Computed values

formula, space group, theory, result
Zr7TiO16, "P1, triclinic", r2SCAN, largest longitudinal piezoelectric stress coefficient 3.06 C/m²; largest longitudinal piezoelectric strain coefficient 29.3 pC/N; largest longitudinal piezoelectric voltage coefficient 90.9 mV m/N; largest piezoelectric shear coefficient 48.8 pC/N; hydrostatic piezoelectric coefficient 31.3 pC/N; largest coupling of a longitudinal thickness vibration 18.9 %
Ga2GeS5, "Imm2, orthorhombic", r2SCAN, largest longitudinal piezoelectric stress coefficient 0.14 C/m²; largest longitudinal piezoelectric strain coefficient 3.3 pC/N; largest longitudinal piezoelectric voltage coefficient 39.3 mV m/N; largest piezoelectric shear coefficient 9.1 pC/N; hydrostatic piezoelectric coefficient 1.3 pC/N; largest coupling of a longitudinal thickness vibration 0.3 %
Zn2(NH2)F3, "Cm, monoclinic", PBEsol, largest longitudinal piezoelectric stress coefficient 0.53 C/m²; largest longitudinal piezoelectric strain coefficient 14.3 pC/N; largest longitudinal piezoelectric voltage coefficient 300.2 mV m/N; largest piezoelectric shear coefficient 15.4 pC/N; hydrostatic piezoelectric coefficient 16.3 pC/N; largest coupling of a longitudinal thickness vibration 14.5 %
lithium calcium silicate, "Pc, monoclinic", PBEsol, largest longitudinal piezoelectric stress coefficient 1.19 C/m²; largest longitudinal piezoelectric strain coefficient 23.5 pC/N; largest longitudinal piezoelectric voltage coefficient 224.9 mV m/N; largest piezoelectric shear coefficient 46.9 pC/N; hydrostatic piezoelectric coefficient 9.5 pC/N; largest coupling of a longitudinal thickness vibration 15.1 %
Na2BiCuCl6, "R3, rhombohedral", r2SCAN, largest longitudinal piezoelectric stress coefficient 0.25 C/m²; largest longitudinal piezoelectric strain coefficient 15.4 pC/N; largest longitudinal piezoelectric voltage coefficient 254.3 mV m/N; largest piezoelectric shear coefficient 15.5 pC/N; hydrostatic piezoelectric coefficient 10.8 pC/N; largest coupling of a longitudinal thickness vibration 5.2 %
potassium thiocyanate, "Ima2, orthorhombic", r2SCAN, largest longitudinal piezoelectric stress coefficient 0.24 C/m²